Computed values

Crystal & Space group & System & Theory & Remark & Distance from niobium to the furthest atom in its first coordination sphere [Å] \\
\hline
Nb2Co7 & C2/m & at 15 GPa & PBEsol & doubtful & 3.155 \\